DFT (r2SCAN) predicts that Be3 N1 (P-3m1) has a volume of the conventional unit cell of 34.08 Å³, a number of atoms in the cell of 4 and a volume per atom of 8.520 Å³.

vdW-DF2 gives H2 Hf1 Se1 (R3m) a volume of the conventional unit cell (hexagonal axes, Z = 3) of 156.1 Å³ and a volume per atom of 13.01 Å³.